compound; symmetry; method; effective mass of electrons [m₀]
rhombohedral Ca2Ga4SO7; #160; DFT-PBEsol; 0.28
tetragonal RbNa2VO4; #121; DFT-PBEsol; 2.10
monoclinic Ba2SrCu3F14; #15; DFT-r2SCAN; 15.00
rhombohedral Ta2W2O11; #166; HISS; 0.70